Computed values

Nb2N (R-3m) | HSE06 hybrid DFT | unit-cell volume (hexagonal axes): 120.5 Å³ | number of atoms in the cell: 9
M-YTaO4 (C2/c) | DFT-LDA | unit cell volume (24 atoms): 281.9 Å³
Cu$_{2}$O (#224) | DFT (PBE) | unit cell volume: 79.43 Å³ | number of atoms in the cell: 6
Sc$_{3}$InN$_{4}$ (#221) | DFT (PBE) | conventional cell volume: 95.08 Å³ | number of formula units Z: 1